First-principles data

1. ZnGa2HfN4 [I-42m]: DFT (PBEsol) volume of the conventional unit cell (Z = 2) 196.6 Å³
2. B2 TmAu: r2SCANh unit cell volume (2 atoms) 43.54 Å³
3. ordered TaNiGe0.5Si0.5 [Pmc2_1]: hybrid DFT (HSE06) conventional cell volume 162.9 Å³, number of atoms in the cell 12, volume per atom 13.58 Å³
4. glaserite-type Tl2MoO4: DFT (r2SCAN) volume of the conventional unit cell (14 atoms) 276.6 Å³, volume per atom 19.76 Å³